Computed values

ordered Cd0.6Hg0.4Te [Imm2, orthorhombic]; r²SCAN; volume of the conventional unit cell: 707.0 Å³; number of atoms in the cell: 20
AlCo4B4 [Immm, orthorhombic]; r²SCAN; unit cell volume: 150.7 Å³; number of formula units Z: 2; volume per atom: 8.370 Å³
defect chalcopyrite CdGa2Te4 [I-4]; PET-OMAD-S (machine-learned potential); unit cell volume (Z = 2): 438.3 Å³
Co2Fe2Ti3Si [P-4m2, tetragonal]; r²SCAN; cell volume V: 98.48 Å³; number of formula units Z: 1; volume per atom: 12.31 Å³
ordered W0.5Mo0.5 [Cmmm, orthorhombic]; r²SCAN; unit cell volume (4 atoms): 63.38 Å³
SnCaN2 [I-42d, tetragonal]; PBEsol; volume of the unit cell: 248.8 Å³; number of atoms in the cell: 16
silicon carbide [Cmmm, orthorhombic]; GFN1-xTB (tight binding); volume of the conventional unit cell: 122.6 Å³; number of formula units Z: 4
OsKOBr4 [C2/m, monoclinic]; vdW-DF-cx (remark: doubtful); unit-cell volume (14 atoms): 345.7 Å³
AgRhZrSc [P4/nmm, tetragonal]; r²SCAN; cell volume V: 149.7 Å³; number of formula units Z: 2
AuCaAs [P4/nmm, tetragonal]; PET-OMAD-S (machine-learned potential); conventional cell volume: 127.5 Å³; number of atoms in the cell: 6
CdZn5O6 [Cm]; PBEsol; unit-cell volume (Z = 2): 300.2 Å³
BiOS [I4/mmm, tetragonal]; r2SCAN+rVV10; volume of the conventional unit cell: 223.4 Å³; number of formula units Z: 4; volume per atom: 18.62 Å³
ordered Cs0.5Na0.5Cu3S2 [P1, triclinic]; r2SCANh; conventional cell volume: 435.1 Å³; number of atoms in the cell: 24; volume per atom: 18.13 Å³
Gd4O4SeS [C2/m, monoclinic]; mBEEF; volume of the conventional unit cell (Z = 2): 352.1 Å³
Ga2Ca [P63/mmc, hexagonal]; optB88-vdW; unit cell volume: 129.4 Å³; number of formula units Z: 2
AgCaBa [Cmcm, orthorhombic]; MACE-MPA-0 (machine-learned potential); conventional cell volume (12 atoms): 452.5 Å³